DFT results

compound; space group; method; G-modulus [GPa]; modulus of elasticity [GPa]
copper nickel sulfide (CuNi2S4); Fd-3m; DFT-r2SCAN; 42; 111